Au2CaGa4Y (space group No. 38) was studied in r2SCAN, where its elastic constant (C44) equals 43.0 GPa, its elastic constant (C55) equals 56.2 GPa and its elastic constant (C66) equals 70.4 GPa.
InNbTiZn (space group No. 47) was studied in r2SCAN, where its mean Bader charge (Ti) equals 1.07 e, its mean Bader charge (Nb) equals 0.20 e, its mean Bader charge (Zn) equals -0.62 e and its mean Bader charge (In) equals -0.65 e.
Within PET-OMat-S (machine-learned potential), TlGeI3 (space group R-3) is found to have a lowest optical phonon at the zone centre (negative if imaginary) of 18.57 cm⁻¹.
CuO4Se (space group No. 2) (at 300 K) was studied in r2SCAN, where its median speed (heat carriers) equals 2.4 km/s.
Within r2SCAN, cubic perovskite GeO3Sr is found to have a rms displacement along one axis at 0 K (Sr) of 0.037 Å, a rms displacement along one axis at 0 K (Ge) of 0.032 Å and a rms displacement along one axis at 0 K (O) of 0.057 Å.
CdGa2TeSe3 (space group P1) was studied in r2SCAN+rVV10, where its volume equals 27 Å³ per atom.
Within r2SCAN, K2UTeO7 (space group P21/c) is found to have a bulk modulus of 52 GPa.
Within r2SCAN, amorphous (Al2O3)0.852(SiO2)0.148 (remark: a learned potential made the glass) is found to have a static dielectric constant of 8.867.
C2MgO6Rb (space group No. 15) was studied in r2SCAN, where its volume equals 13 Å³ per atom.
Within r2SCAN+rVV10 and r2SCAN, K2S3 (space group No. 36) is found to have an electron Frohlich coupling of 2.35, an electron polaron binding of 56 meV, an electron polaron mass of 1.1 m_e, a hole Frohlich coupling of 4.60, a hole polaron binding of 114 meV and a hole polaron mass of 10 m_e.
Be5MgS2Te4 (space group No. 156) (-3% uniaxial strain along [0001]) was studied in PBEsol, where its lowest optical phonon at the zone centre (negative if imaginary) equals 23.36 cm⁻¹.
Within HSE06, Mn2STe (space group I-42d) (remark: not the ground state) is found to have an energy of formation of -0.9 eV per atom.
B6Ba3Ge2O16 (space group No. 2) (at 300 K) was studied in r2SCAN, where its median free path (heat carriers) equals 8.6 nm, its median speed (heat carriers) equals 2.4 km/s and its median lifetime (heat carriers) equals 4.1 ps.
Within r2SCAN+rVV10 with HSE06 band edges, Rb2HgO2(001) (I4/mmm) with a NaBr(100) (Fm-3m) overlayer is found to have a valence offset (film less substrate) of -2.05 eV and a conduction offset (film less substrate) of -0.104 eV.
the Mg0.875Cd0.125S/ZnSe heterojunction, coherently strained to (001)-oriented ZnSe was studied in HSE06 with spin–orbit coupling, where its electron barrier from the first layer into the second equals -0.319 eV, its hole barrier from the first layer into the second equals -1.407 eV, its calculated first layer's gap equals 4.050 eV and its calculated second layer's gap equals 2.323 eV.
Within r2SCAN with HSE06 band edges, substitutional F on the Se site in stannite CdCu2GeSe4 (space group No. 121) (in the growth that favours it most) (remark: further charges may be stable) is found to have a formation energy with Fermi level in mid gap of 1.21 eV.
SrMn4O8 (space group C2/m) was studied in r2SCAN+U shifted to the HSE06 gap, where its refractive index at long wavelengths equals 2.04, its electronic permittivity equals 4.16, its refractive index at 589 nm equals 2.12, its birefringence at long wavelengths equals 0.309, its birefringence at 589 nm equals 0.352 and its onset of direct absorption at 1 per μm equals 3.14 eV.
Within HSE06, Cu2GaFeO4 (space group P-6m2) (+0.75% shear strain between [1-100] and [0001]) is found to have a net moment of 0.6 μB per atom.
In0.5625Ga0.4375As/In0.75Al0.25As0.625P0.375 on InAs(001) was studied in HSE06 with spin–orbit coupling, where its electron barrier from the first layer into the second equals 0.417 eV, its hole barrier from the first layer into the second equals 0.273 eV, its calculated first layer's gap equals 0.208 eV and its calculated second layer's gap equals 0.897 eV.
CaCu4La (space group No. 44) (on the lattice of CaLaAu4) was studied in r2SCAN, where its lowest optical phonon at the zone centre (negative if imaginary) equals -28.27 cm⁻¹.
Within r2SCAN, Y2Zn3Al (space group Imm2) is found to have an electrons per atom (filled shells, Y 4d) of 2.4, a band centre from the Fermi level (filled shells, Y 4d) of -1.74 eV, an electrons per atom (filled shells, Zn 3d) of 9.9, a band centre from the Fermi level (filled shells, Zn 3d) of -7.40 eV, an electrons per atom (filled shells, Al 3p) of 2.9 and a band centre from the Fermi level (filled shells, Al 3p) of -2.20 eV.
Within HSE06 with spin–orbit coupling, holes in Hf3TiO8 (space group I-42m) is found to have a Seebeck coefficient at 900 K (doping 1e+18 per cm³) of 844 μV/K, a Seebeck coefficient at 900 K (doping 1e+19 per cm³) of 646 μV/K, a Seebeck coefficient at 900 K (doping 1e+20 per cm³) of 448 μV/K and a Seebeck coefficient at 900 K (doping 1e+21 per cm³) of 255 μV/K.
C13H12ClN3O4 (space group No. 15) was studied in r2SCAN+rVV10, where its mean Bader charge (C) equals 0.15 e, its mean Bader charge (H) equals 0.24 e, its mean Bader charge (O) equals -1.06 e, its mean Bader charge (N) equals -1.30 e and its mean Bader charge (Cl) equals 3.31 e.
Cr4MoW (space group No. 216) was studied in r2SCAN, where its absorption of a small sphere in water (400 to 700 nm) equals 8.1 μm²/μm³ and its absorption of a small sphere in water (700 to 1350 nm) equals 3.2 μm²/μm³.
Cu2GaInO4 (space group No. 187) was studied in PBEsol, where its calculated smallest direct gap equals 0.903 eV.
AlAs3Ga3Sb (space group No. 25) was studied in revM06, where its calculated smallest direct gap equals 2.417 eV.
Within r2SCAN, As2CoLaNi (space group No. 129) is found to have a bulk modulus of 130 GPa.
Within HSE06 with spin–orbit coupling, holes in the valence band of LiO4RbS (space group No. 14) (remark: The holes are so heavy that they may hop rather than move in bands, which the calculation assumes) is found to have a Seebeck coefficient at 300 K (doping 1e+18 per cm³) of 758 μV/K, a Seebeck coefficient at 300 K (doping 1e+19 per cm³) of 560 μV/K, a Seebeck coefficient at 300 K (doping 1e+20 per cm³) of 362 μV/K and a Seebeck coefficient at 300 K (doping 1e+21 per cm³) of 166 μV/K.
Within r2SCAN+rVV10, C18H12CuN6S4 (space group No. 2) is found to have an electron mass (at 6° from c) of 11 m_e and an electron mass (at 11° from a) of 20 m_e.
amorphous (Al2O3)0.504(MgO)0.374(Na2O)0.122 was studied in r2SCAN+rVV10 (remark: a learned potential made the glass), where its density equals 2.815 g/cm³, its Young's modulus equals 110.770 GPa, its mean coordination of the cations equals 4.555, its mean bond length equals 1.970 Å and its formation energy equals -3.030 eV/atom.
O6ReTl3 (space group No. 2) was studied in r2SCAN, where its net moment equals 0.0 μB per atom.
Within r2SCAN, Ni3Pt2Ta2 (space group No. 12) is found to have a volume of 14 Å³ per atom.